At the DFT-LDA level, cadmium orthosilicate (space group No. 139) shows a volume of the unit cell of 143.5 Å³ and a number of formula units Z of 2.
At the DFT (PBEsol) level, RbCuF6 (space group No. 148) (remark: doubtful: two programs disagree under PBEsol) shows a volume of the unit cell (hexagonal axes) of 361.5 Å³ and a number of formula units Z of 3.
At the HSE06 hybrid DFT level, In2Al2PAs3 (space group Cmm2) shows a volume of the unit cell of 396.1 Å³ and a number of formula units Z of 2.
According to SevenNet-l3i5 (machine-learned potential), CoAg2Cu (space group Ama2) has a volume of the unit cell (16 atoms) of 238.4 Å³.